{"compound": "BaLa2Zn3", "space_group": "P4/mmm", "method": "PBEsol", "lowest Γ-point phonon frequency excluding acoustic modes (imaginary reported as negative) [1/cm]": 55.57}